Computed values

When tetragonal intermetallic ZrAgCd₂ (P4/mmm, #123) (constrained to the ZrAgIn₂ lattice) is calculated with TM, the electronic DOS in a window of about ±0.2 eV centered on the Fermi energy is 1.006 states/eV per atom and the Fermi-surface average of vF is 3.468 10⁵ m/s.

We ran HSE03 on cubic intermetallic PdInSn (F4̄3m, #216) and found that its electronic DOS in a window of about ±0.2 eV centered on the Fermi energy is 0.310 states/eV per atom, its Fermi-surface average of vF is 11.81 10⁵ m/s, its Voigt–Reuss–Hill shear modulus is 28.64 GPa, its VRH Young's modulus is 76.98 GPa, its elastic stiffness coefficient c11 is 117.6 GPa and its elastic stiffness coefficient c12 is 64.54 GPa.

When hexagonal intermetallic Au₂InGa₂ (P6₃/mmc, #194) (+1% axial strain in the [0001] direction) is calculated with LAK, the electronic DOS in a window of about ±0.2 eV centered on the Fermi energy is 0.296 states/eV per atom.

When tetragonal Au₄Ge (gold germanide) (P4/nbm, #125) is calculated with optB88-vdW, the electronic DOS in a window of about ±0.2 eV centered on the Fermi energy is 0.212 states/eV per atom.

We ran BLYP on PtCu (P4mm) and found that its electronic DOS in a window of about ±0.2 eV centered on the Fermi energy is 0.872 states/eV per atom.

We ran optB88-vdW on tetragonal LaRu₂In₂B (lanthanum ruthenium indium boride) (P4/mmm, #123) and found that its electronic DOS in a window of about ±0.2 eV centered on the Fermi energy is 0.375 states/eV per atom.

We ran r2SCAN meta-GGA on rock-salt InSb (Fm-3m) (at 1 GPa) and found that its electronic DOS in a window of about ±0.2 eV centered on the Fermi energy is 0.594 states/eV per atom and its Fermi-surface average of vF is 9.923 10⁵ m/s.

When trigonal intermetallic Sc₃Pt₂ (101̄0) (P3̄m1, #164) (film 15.7 angstroms in thickness) is calculated with PBEsol+SOC, the electronic DOS in a window of about ±0.2 eV centered on the Fermi energy is 0.779 states/eV per atom.